First-principles data

hybrid DFT (HSE06) run on HgNiSn2U2 (space group P-6m2) (remark: another spin order may be lower) finished: magnetic moment = 6.76 μB/formula unit
PBEsol+SOC run on FePSe (space group Pmn2_1) (remark: other calculations of this phase find no net moment) finished: magnetic moment per formula unit = 0.74 μB
DFT (r2SCAN) run on IrO12Sc6 (space group R-3) finished: net magnetic moment = 0.00 μB/formula unit
r2SCAN+D4 run on INbTe4 (space group C2/m) finished: net moment per formula unit = 0.00 μB
r2SCAN+rVV10 run on Ti3CrCo2 (space group P-3m1) (remark: the magnetic order is undecided) finished: total magnetic moment = 1.48 μB per formula unit
SCAN run on half-Heusler BiDyPd (remark: not the ground state) finished: total spin moment = 4.86 μB/formula unit
GAM run on CdF6Rh (space group P-31c) (remark: another spin order may be lower) finished: net magnetic moment = 1.00 μB/formula unit
r2SCAN+rVV10 run on InGeSe (space group R-3m) finished: net magnetic moment = 0.00 μB per formula unit
DFT (r2SCAN) run on Li2O5Si2 (space group Ccc2) finished: net moment m per formula unit = 0.00 μB
hybrid DFT (HSE06) run on KMg(CO3)F (space group P-6c2) finished: magnetic moment = 0.00 μB per formula unit
hybrid DFT (HSE06) run on Ca6La6BiGa17O6S36 (space group P1) finished: magnetic moment = 0.00 μB/formula unit
r2SCAN+rVV10 run on Ga3AlSb4 (space group P-43m) finished: net magnetic moment = 0.00 μB per formula unit
DFT-PBE run on AlMo3Pa2 (space group P6_3/mmc) finished: magnetic moment per formula unit = 0.00 μB
DFT (r2SCAN) run on Cr2O9SrTi2 (space group Pmmn) (remark: another spin order may be lower) finished: net magnetic moment = 4.00 μB per formula unit
DFT (r2SCAN) run on TaIr4Sn (space group I4/mmm) finished: magnetic moment per formula unit = 0.00 μB
HSE06+D3 run on Br6Pb2Sr2Te (space group Imm2) finished: total spin moment per formula unit = 0.00 μB
SCAN+rVV10 run on B4Fe2Mn (space group Immm) (remark: other calculations of this phase find no net moment) finished: magnetic moment per formula unit = 5.33 μB
DFT (r2SCAN) run on B2 AgZn finished: total spin moment = 0.00 μB/formula unit
r2SCAN+D4 run on SBr2 (space group Pnn2) finished: total spin moment per formula unit = 0.00 μB
DFT-PBEsol run on CaCr2O4 (space group Imma) finished: net magnetic moment = 0.00 μB/formula unit
DFT (r2SCAN) run on Ge5N10O6Re4Zn3 (space group Cm) finished: net moment = 0.00 μB/formula unit
r2SCAN+rVV10 run on F3NaV (space group Fdd2) finished: magnetic moment = 0.00 μB/formula unit
DFT (r2SCAN) run on CNb2S MAX phase (space group P6_3/mmc) finished: total magnetic moment per formula unit = 0.00 μB
hybrid DFT (HSE06) run on alpha-MgH2 (space group P42/mnm) finished: magnetic moment per formula unit = 0.00 μB